Simulation summary

koutekite (Cu$_{5}$As$_{2}$), (110)-oriented surface, outermost layer half a layer of Cu, subsurface As and Cu / DFT (r2SCAN) / tensile surface stress averaged over directions: 0.8 N/m
Bi2Sn3S8 (space group C2/m) / r²SCAN+rVV10 / field gradient Vzz (Bi): -18.5 ×10²¹ V/m² / field gradient's asymmetry (Bi): 0.95 / quadrupole coupling size (Bi): 189 MHz / highest NQR line (Bi): 29.1 MHz